Sn3Ag3Ge2P6(111) slab (space group I-43m, cubic) | r2SCAN (remark: may be polar) | γ_surf: 0.75 J/m²